According to DFT (r2SCAN), Pb3O5 [Cmce] has a magnetic moment per formula unit of 0.00 μB.
At the r²SCAN+rVV10 level, NaSr3SbO6 [R-3c] shows a magnetic moment per formula unit of 0.00 μB.
According to DFT (r2SCAN), GaCuMn<sub>2</sub>N [No. 123] (remark: not the ground state) has a magnetic moment per formula unit of 6.73 μB.
According to DFT (r2SCAN), Be<sub>2</sub>ZnTe<sub>3</sub> [No. 119] has a magnetic moment per formula unit of 0.00 μB.
According to DFT (r2SCAN), Ag<sub>2</sub>CeLaO<sub>2</sub>Se<sub>2</sub> [No. 99] has a magnetic moment per formula unit of 0.00 μB.
According to r²SCAN+U+rVV10, H<sub>3</sub>OFeAs<sub>2</sub>F<sub>13</sub> [No. 62] has a magnetic moment per formula unit of 0.00 μB.
According to r²SCAN+rVV10, UCsTe<sub>6</sub> [No. 62] has a magnetic moment per formula unit of 2.0 μB.
According to v2-sregTM, IrBaSiO<sub>6</sub> [No. 149] (remark: doubtful: the run may have ended in a false, metastable or unconverged electronic or spin state; another spin order may be lower) has a magnetic moment per formula unit of 2.61 μB.